{"formula": "monoclinic ClKO4", "sg": "P21/m, No. 11", "expt.": "ClKO4 (Pnma): density 2520 kg/m³ (298 K)", "xc": "PBE", "ρ [g/cm3]": 2.29, "formation energy with respect to competing phases [meV per atom]": 40, "atomization energy per atom [eV atom⁻¹]": 3.09}